Simulation summary

| Crystal | Symmetry | System | Theory | Remark | Result |
|---|---|---|---|---|---|
| triclinic CuGaCOCl4 | P-1 | holes | HSE06 + spin-orbit coupling | The holes are so heavy that they may hop rather than move in bands, which the calculation assumes | largest ratio of power factor to scattering time at room temperature 4.6 ×10¹⁰ W/(m K² s); largest ratio of power factor to scattering time at 600 K 4.8 ×10¹⁰ W/(m K² s); largest ratio of power factor to scattering time at 900 K 4.9 ×10¹⁰ W/(m K² s) |
| monoclinic magnesium niobium oxide MgNb3O8 | Cm | (4 0 -1)-oriented surface, top layer 0.5 O (out of 2 O), then O and, on the other side, top layer 1.5 O (out of 2 O), then Nb | r2SCAN | - | γ_avg 0.78 J/m^2; tensile surface stress averaged over both faces and all in-plane directions 2.1 N/m |
| rhombohedral intermetallic Sr2NiAl | R3m | - | PET-OMat-S (machine-learned potential) | - | C11 35.51 GPa; C12 17.80 GPa; C13 -13.16 GPa; C33 -49.02 GPa; C44 -26.61 GPa |
| triclinic iron fluoride Fe9F31 | P1 | - | HSE06 | - | net magnetic moment μ 0.1 μB/atom |